* Hg6SSe5 in C2, I substituting for Se (site 2 of 3), 1 in 15: r2SCAN+rVV10 calculated widest gap near the Fermi level 0.791 eV, calculated gap between filled and empty levels 0.000 eV